Ga₃AsSe₃ (space group Cm, monoclinic) / r2SCAN+rVV10 / first-order pressure coefficient of the electronic gap: 113 meV/GPa / calculated V(dE_g/dV): -5.24 eV / calculated direct band gap deformation potential ∂E_g,dir/∂ln V: -4.88 eV / bulk modulus of elasticity: 46.3 GPa
C₂₆H₄₆Si₂ (space group P1̄, triclinic) / r2SCAN+rVV10 / first-order pressure coefficient of the electronic gap: -23.0 meV/GPa / calculated V(dE_g/dV): 0.23 eV / calculated direct band gap deformation potential ∂E_g,dir/∂ln V: 0.23 eV / bulk modulus of elasticity: 10.2 GPa
K3BiP2S8 (space group P212121) / r2SCAN+rVV10 / first-order pressure coefficient of the electronic gap: -113 meV/GPa / calculated V(dE_g/dV): 2.21 eV / calculated direct band gap deformation potential ∂E_g,dir/∂ln V: 2.21 eV / bulk modulus of elasticity: 19.5 GPa
C₁₂H₁₆BN₆NaS₃ (space group P1̄, triclinic) / r2SCAN+rVV10 / first-order pressure coefficient of the electronic gap: -91.9 meV/GPa / calculated V(dE_g/dV): 1.12 eV / calculated direct band gap deformation potential ∂E_g,dir/∂ln V: 0.98 eV / bulk modulus of elasticity: 12.2 GPa
CrH2P3O10·2H2O (space group P2/c) / r2SCAN+U+rVV10 / first-order pressure coefficient of the electronic gap: 45.7 meV/GPa / calculated V(dE_g/dV): -1.38 eV / calculated direct band gap deformation potential ∂E_g,dir/∂ln V: -1.47 eV / volume dependence of the magnetic moment, ∂ln m/∂ln V: 0.01 / bulk modulus of elasticity: 30.2 GPa
calcium bismuth scandium oxide (Ca₂BiScO₆) (space group P2₁/c, monoclinic) / r²SCAN / first-order pressure coefficient of the electronic gap: 39.6 meV/GPa / calculated V(dE_g/dV): -5.76 eV / calculated direct band gap deformation potential ∂E_g,dir/∂ln V: -5.74 eV / bulk modulus of elasticity: 145 GPa
SrCo₂(AsO₄)₂ (space group P1̄, triclinic) / r2SCAN+U / first-order pressure coefficient of the electronic gap: 8.8 meV/GPa / calculated V(dE_g/dV): -0.59 eV / calculated direct band gap deformation potential ∂E_g,dir/∂ln V: -0.46 eV / volume dependence of the magnetic moment, ∂ln m/∂ln V: 0.05 / bulk modulus of elasticity: 67.3 GPa
CaMg2S3 (space group P-3m1) / r²SCAN / first-order pressure coefficient of the electronic gap: -30.5 meV/GPa / calculated V(dE_g/dV): 2.21 eV / calculated direct band gap deformation potential ∂E_g,dir/∂ln V: 1.24 eV / bulk modulus of elasticity: 72.7 GPa